DFT results

We ran GW (G₀W₀@HSE06) on H2TeNF5 (P2_1, No. 4) (external pressure of 1.5 GPa) and found that its calculated band gap is 6.8 eV.

When SrCa2PbTeSe3 (Pm, No. 6) is calculated with HSE06, the calculated band gap is 2.8 eV.

We ran HSE06 on Pd5Pt3 (R-3m, No. 166) and found that its calculated band gap is 0.0 eV.

When La2S2Se (Immm) is calculated with SCAN+rVV10, the calculated band gap is 2.5 eV.

When sodium triniobate (Ibam, No. 72) is calculated with r²SCAN, the calculated band gap is 2.8 eV.

When CdAlSbS (R3m) is calculated with GW (G₀W₀@r²SCAN), the calculated band gap is 1.3 eV.

When RbK2AcCl6 (P2_1/c, No. 14) is calculated with r²SCAN+rVV10, the calculated band gap is 5.8 eV.

When NaGdCd10O8S4 (P1, No. 1) is calculated with HSE06, the calculated band gap is 1.4 eV.